Calculated properties

According to HSE06 + SOC, conduction electrons in orthorhombic HgMg2S3 (Fdd2) has a peak τ-scaled power factor σS²/τ at 300 K of 2.0 ×10¹⁰ W/(m K² s), a peak τ-scaled power factor σS²/τ at 600 K of 5.6 ×10¹⁰ W/(m K² s) and a peak τ-scaled power factor σS²/τ at 900 K of 9.8 ×10¹⁰ W/(m K² s). At the r2SCAN + SOC level, holes in tetragonal BiMgBaF (P4/nmm) (remark: The undoped crystal's own electrons and holes change the coefficient by 10 μV/K or more up to 10¹⁸ per cm³ at 900 K, and the second set's often at heavier doping and lower temperature too. Those values hang on the gap, and on giving electrons and holes the same relaxation time. r2SCAN usually makes a gap too narrow. HSE06 gives these bands a gap of 0.90 eV) shows a peak τ-scaled power factor σS²/τ at 300 K of 5.3 ×10¹⁰ W/(m K² s), a peak τ-scaled power factor σS²/τ at 600 K of 15 ×10¹⁰ W/(m K² s) and a peak τ-scaled power factor σS²/τ at 900 K of 27 ×10¹⁰ W/(m K² s). According to HSE06 + SOC, conduction electrons in zincblende magnesium selenide has a highest power factor normalised by the relaxation time at 900 K with a Seebeck coefficient of magnitude no less than 100 microvolts per K of 9.6 ×10¹⁰ W/(m K² s). According to r2SCAN + SOC, holes in monoclinic Mg2Si5N8 (Cc) has a peak τ-scaled power factor σS²/τ at 300 K of 13 ×10¹⁰ W/(m K² s), a peak τ-scaled power factor σS²/τ at 600 K of 20 ×10¹⁰ W/(m K² s) and a peak τ-scaled power factor σS²/τ at 900 K of 21 ×10¹⁰ W/(m K² s). At the r2SCAN + SOC level, electrons in Rb2As3 (Fmmm) (remark: The undoped crystal's own electrons and holes change the coefficient by 10 μV/K or more up to 10¹⁸ per cm³ at 600 K and up to 10¹⁹ at 900 K, and the second set's often at heavier doping and lower temperature too. Those values, of which some even have their sign reversed, hang on the gap, and on giving electrons and holes the same relaxation time. r2SCAN usually makes a gap too narrow. HSE06 gives these bands a gap of 0.93 eV) shows a highest power factor normalised by the relaxation time at 300 K with a Seebeck coefficient of magnitude no less than 100 microvolts per K of 8.9 ×10¹⁰ W/(m K² s). According to HSE06 + SOC, conduction electrons in triclinic Sn3In4O12 (P1) has a peak τ-scaled power factor σS²/τ at 300 K of 1.9 ×10¹⁰ W/(m K² s), a peak τ-scaled power factor σS²/τ at 600 K of 5.3 ×10¹⁰ W/(m K² s) and a peak τ-scaled power factor σS²/τ at 900 K of 9.5 ×10¹⁰ W/(m K² s). At the r2SCAN + SOC level, conduction electrons in orthorhombic strontium hafnate (Cmcm) shows a highest power factor normalised by the relaxation time at 300 K with a Seebeck coefficient of magnitude no less than 100 microvolts per K of 4.5 ×10¹⁰ W/(m K² s) and a highest power factor normalised by the relaxation time at 600 K with a Seebeck coefficient of magnitude no less than 100 microvolts per K of 21 ×10¹⁰ W/(m K² s). According to r2SCAN + SOC, holes in trigonal Sr3SeS2 (P-3m1) has a peak τ-scaled power factor σS²/τ at 300 K of 5.2 ×10¹⁰ W/(m K² s), a peak τ-scaled power factor σS²/τ at 600 K of 14 ×10¹⁰ W/(m K² s) and a peak τ-scaled power factor σS²/τ at 900 K of 26 ×10¹⁰ W/(m K² s). At the r2SCAN + SOC level, electrons in AlPS4 (P222) shows a peak τ-scaled power factor σS²/τ at 300 K of 12 ×10¹⁰ W/(m K² s), a peak τ-scaled power factor σS²/τ at 600 K of 21 ×10¹⁰ W/(m K² s) and a peak τ-scaled power factor σS²/τ at 900 K of 24 ×10¹⁰ W/(m K² s). According to HSE06 + SOC, conduction electrons in cubic HfZnF6 (Fm-3m) has a peak τ-scaled power factor σS²/τ at 300 K of 3.3 ×10¹⁰ W/(m K² s), a peak τ-scaled power factor σS²/τ at 600 K of 9.9 ×10¹⁰ W/(m K² s) and a peak τ-scaled power factor σS²/τ at 900 K of 18 ×10¹⁰ W/(m K² s). According to HSE06 + SOC, holes in high-temperature Ru2Ge3 has a peak τ-scaled power factor σS²/τ at 300 K of 2.5 ×10¹⁰ W/(m K² s), a peak τ-scaled power factor σS²/τ at 600 K of 6.6 ×10¹⁰ W/(m K² s) and a peak τ-scaled power factor σS²/τ at 900 K of 11 ×10¹⁰ W/(m K² s). At the HSE06 + SOC level, holes in triclinic K2H7P3O9 (P-1) (remark: The holes are so heavy that they may hop rather than move in bands, which the calculation assumes) shows a peak τ-scaled power factor σS²/τ at 300 K of 6.6 ×10¹⁰ W/(m K² s), a peak τ-scaled power factor σS²/τ at 600 K of 6.1 ×10¹⁰ W/(m K² s) and a peak τ-scaled power factor σS²/τ at 900 K of 5.5 ×10¹⁰ W/(m K² s). At the HSE06 + SOC level, holes in monoclinic Sn3GeO5 (P2_1) shows a peak τ-scaled power factor σS²/τ at 300 K of 4.3 ×10¹⁰ W/(m K² s), a peak τ-scaled power factor σS²/τ at 600 K of 13 ×10¹⁰ W/(m K² s) and a peak τ-scaled power factor σS²/τ at 900 K of 22 ×10¹⁰ W/(m K² s). According to r2SCAN+U + SOC, holes in rhombohedral barium hexafluoronickelate(IV) (R-3m) has a peak τ-scaled power factor σS²/τ at 300 K of 10 ×10¹⁰ W/(m K² s), a peak τ-scaled power factor σS²/τ at 600 K of 19 ×10¹⁰ W/(m K² s) and a peak τ-scaled power factor σS²/τ at 900 K of 21 ×10¹⁰ W/(m K² s). According to HSE06 + SOC, conduction electrons in cubic HfBa6O8 (Fm-3m) has a peak τ-scaled power factor σS²/τ at 300 K of 9.1 ×10¹⁰ W/(m K² s), a peak τ-scaled power factor σS²/τ at 600 K of 30 ×10¹⁰ W/(m K² s) and a peak τ-scaled power factor σS²/τ at 900 K of 55 ×10¹⁰ W/(m K² s). According to HSE06 + SOC, holes in triclinic Ti3O8Se (P1) has a peak τ-scaled power factor σS²/τ at 300 K of 12 ×10¹⁰ W/(m K² s), a peak τ-scaled power factor σS²/τ at 600 K of 17 ×10¹⁰ W/(m K² s) and a peak τ-scaled power factor σS²/τ at 900 K of 17 ×10¹⁰ W/(m K² s). According to HSE06 + SOC, holes in monoclinic Li2B2Se5 (C2/c) has a highest power factor normalised by the relaxation time at 300 K with a Seebeck coefficient of magnitude no less than 100 microvolts per K of 4.6 ×10¹⁰ W/(m K² s). At the HSE06 + SOC level, conduction electrons in cubic silver orthoarsenate (P-43n) shows a peak τ-scaled power factor σS²/τ at 300 K of 2.3 ×10¹⁰ W/(m K² s), a peak τ-scaled power factor σS²/τ at 600 K of 6.5 ×10¹⁰ W/(m K² s) and a peak τ-scaled power factor σS²/τ at 900 K of 12 ×10¹⁰ W/(m K² s). At the HSE06 + SOC level, holes in zincblende mercuric telluride shows a peak τ-scaled power factor σS²/τ at 300 K of 3.8 ×10¹⁰ W/(m K² s), a peak τ-scaled power factor σS²/τ at 600 K of 13 ×10¹⁰ W/(m K² s) and a peak τ-scaled power factor σS²/τ at 900 K of 28 ×10¹⁰ W/(m K² s). According to HSE06 + SOC, electrons in Ba2InO3F (P4/nmm) has a peak τ-scaled power factor σS²/τ at 300 K of 2.8 ×10¹⁰ W/(m K² s), a peak τ-scaled power factor σS²/τ at 600 K of 8.1 ×10¹⁰ W/(m K² s) and a peak τ-scaled power factor σS²/τ at 900 K of 16 ×10¹⁰ W/(m K² s). At the r2SCAN + SOC level, electrons in CuBe2 (Fd-3m) (remark: The undoped crystal's own electrons and holes change the coefficient by 10 μV/K or more up to 10²¹ per cm³ at 300 K, up to 10²¹ at 600 K and up to 10²¹ at 900 K, and the second set's often at heavier doping and lower temperature too. Those values hang on the overlap, and on giving electrons and holes the same relaxation time. r2SCAN can close a real gap) shows a peak τ-scaled power factor σS²/τ at 300 K of 0.045 ×10¹⁰ W/(m K² s), a peak τ-scaled power factor σS²/τ at 600 K of 0.18 ×10¹⁰ W/(m K² s) and a peak τ-scaled power factor σS²/τ at 900 K of 0.29 ×10¹⁰ W/(m K² s).